Computed values

Formula	Space group	Functional	Result
monoclinic C17H15BrO	C2	r2SCAN+rVV10	Br quadrupolar coupling magnitude 544 MHz; highest nuclear quadrupole resonance frequency of bromine 272 MHz
triclinic CsLiFe2Cl6	P1	r2SCAN+U+rVV10	Li quadrupolar coupling magnitude 0.035 MHz; highest nuclear quadrupole resonance frequency of lithium 0.018 MHz
orthorhombic In2GaI3	Immm	r2SCAN+rVV10	Ga quadrupolar coupling magnitude 6.27 MHz; highest nuclear quadrupole resonance frequency of gallium 3.17 MHz
tetragonal TlAgI2	I4/mcm	r2SCAN+rVV10	I quadrupolar coupling magnitude 156 MHz; highest nuclear quadrupole resonance frequency of iodine 45.3 MHz
orthorhombic CsNO3 (caesium nitrate)	Pmmn	r²SCAN	N quadrupolar coupling magnitude 0.105 MHz; highest nuclear quadrupole resonance frequency of nitrogen 0.080 MHz
BaTaRuAs2	I-4m2	r²SCAN	Ta quadrupolar coupling magnitude 1587 MHz; highest nuclear quadrupole resonance frequency of tantalum 340 MHz; Vzz at the Ru nucleus 9.52 ×10²¹ V/m²; Ru-site field-gradient asymmetry parameter 0.00; Ru quadrupolar coupling magnitude 106 MHz; highest nuclear quadrupole resonance frequency of ruthenium 31.8 MHz
ZrTiNi	P4/nmm	r²SCAN	Ti quadrupolar coupling magnitude 13.2 MHz; highest nuclear quadrupole resonance frequency of titanium 2.82 MHz; Vzz at the Ni nucleus -0.07 ×10²¹ V/m²; Ni-site field-gradient asymmetry parameter 0.00; Ni quadrupolar coupling magnitude 0.276 MHz; highest nuclear quadrupole resonance frequency of nickel 0.138 MHz
monoclinic Ca3La2Pd2	C2/m	r²SCAN	Pd quadrupolar coupling magnitude 182 MHz; highest nuclear quadrupole resonance frequency of palladium 52.4 MHz
orthorhombic Sr2Fe2F10·H2O	Cmce	r2SCAN+U	H quadrupolar coupling magnitude 0.221 MHz; highest nuclear quadrupole resonance frequency of hydrogen 0.173 MHz
tetragonal Sr3Zn2Ga	P4/mmm	r²SCAN	Ga quadrupolar coupling magnitude 12.8 MHz; highest nuclear quadrupole resonance frequency of gallium 6.39 MHz
CsK2InAs2	Ibam	r2SCAN+rVV10	K quadrupolar coupling magnitude 4.70 MHz; highest nuclear quadrupole resonance frequency of potassium 2.41 MHz; Vzz at the In nucleus 1.11 ×10²¹ V/m²; In-site field-gradient asymmetry parameter 0.91; In quadrupolar coupling magnitude 20.7 MHz; highest nuclear quadrupole resonance frequency of indium 3.20 MHz
tetragonal CdIn2GeAs4	I-42m	r2SCAN+rVV10	As quadrupolar coupling magnitude 93.7 MHz; highest nuclear quadrupole resonance frequency of arsenic 49.2 MHz